We ran r2SCAN on SnIr₄Mg₅ (C2/m) and found that its σ_abs/V for a small spherical nanoparticle in water at λ = 400–700 nm is 21 μm²/μm³ and its σ_abs/V for a small spherical nanoparticle in water at λ = 700–1350 nm is 4.8 μm²/μm³.
We ran r2SCAN on BiPtCr2O8 (Cmmm) and found that its paramagnetic Curie–Weiss temperature is 310 K.